At the r2SCAN meta-GGA level, KFeHfS$_3$ (space group P2$_1$/m) shows a NN Fe–S separation of 2.31 Å, a NN Hf–S separation of 2.54 Å and a NN K–S separation of 3.17 Å.

At the r2SCAN meta-GGA level, Au2Ag (space group I4/mmm) shows a ΔE$_f$ of -0.04 eV atom⁻¹.

According to r2SCAN meta-GGA, interstitial Ag in amorphous TeO2 (mean over sites, Fermi level at the valence band's top, against fcc Ag) (remark: the same calculation in HSE06 failed its lab check; a learned potential made the glass) has a formation energy E^f[X^q] at q = +3 of -1.96 eV, a formation energy E^f[X^q] at q = +2 of -0.93 eV, a formation energy E^f[X^q] at q = +1 of -0.78 eV, a formation energy E^f[X^q] at q = 0 of 1.64 eV and a formation energy E^f[X^q] at q = -1 of 3.04 eV.

According to r2SCAN meta-GGA, LaMgPd (space group Pnma) has a modulus of elasticity in shear of 17.2 GPa, a modulus of elasticity of 47.2 GPa, a lateral contraction ratio ν of 0.37, a density of 6.24 g cm⁻³, a bulk modulus of 62.0 GPa and a universal anisotropy index (5G_V/G$_R$ + K$_V$/K$_R$ − 6) of 1.3.

At the r2SCAN meta-GGA level, Y3Rh9Sn3As2 (space group P-62m) shows a cell volume per atom of 17.3 A^3/atom.

At the r2SCAN meta-GGA level, Ba$_3$Y$_2$MoO$_9$ (space group Immm) shows a cell volume per atom of 15.5 A^3/atom.

According to r2SCAN meta-GGA, GdTa$_4$O$_{12}$ (space group Pm) has a rate of change of the band gap with pressure of 64.6 meV/GPa, a calculated band gap volume deformation potential of -7.45 eV, a d ln μ/d ln V of the magnetic moment μ of 0.09 and a bulk modulus of 115 GPa.

According to PBEsol + spin-orbit coupling, TaRu3 (space group P-6m2) has a ρ(300 K) of 20.0 uOhm cm.

According to DFT (PBEsol), the (110) facet of MnFeGa (space group I4mm) (5.5 Å thick) (remark: doubtful) has a DOS within ~0.2 eV of E$_F$ of 0.925 states/eV per atom and a spin polarization ratio near the Fermi energy of 17.89 %.

According to r2SCAN meta-GGA, As substituting for S (site 2 of 6) in Cd7S6Se (space group R3m) (1 in 18) has a lattice constant a of 4.181 Å, a cell length c of 72.14 Å, an average of the 4 shortest interatomic distances from the doping site of 2.593 Å and an atomic volume change ΔΩ/Ω$_0$ of 0.571 %.

At the r2SCAN meta-GGA level, Li$_4$Ca$_3$Ge$_2$N$_6$ (space group C2/m) shows an effective mass of electrons of 0.79 m₀.

According to r2SCAN meta-GGA, LaCeMn2Sb2O2 (space group P4mm) has a hull distance of 0.0 meV per atom, a cohesive energy of 5.14 eV atom⁻¹, a density of 6.45 g cm⁻³ and an E$_{form}$ (SOC) of -1.993 eV atom⁻¹.

At the r2SCAN meta-GGA level, Ba$_3$AlN$_3$ (space group P6$_3$/m) shows a ΔE$_f$ of -0.87 eV atom⁻¹.

At the r2SCAN meta-GGA level, the (10-11) surface of Ti2FeNiSb2 (space group R3m) (ending in Fe over Ti) shows a vacuum work function of 3.48 eV.

At the r2SCAN+rVV10 level, Ti$_{20.5}$Zr$_{8.5}$Al$_{5.1}$O$_{65.8}$ glass (remark: a learned potential made the glass) shows a mean Born effective charge (BEC) on aluminum atoms of 3.23 e, a mean Born effective charge (BEC) on oxygen atoms of -2.51 e, a mean Born effective charge (BEC) on titanium atoms of 4.97 e and a mean Born effective charge (BEC) on zirconium atoms of 5.43 e.

According to r2SCAN and PBEsol+U, defect chalcopyrite manganese selenogallate has an elastic stiffness constant C$_{16}$ of 1.7 GPa.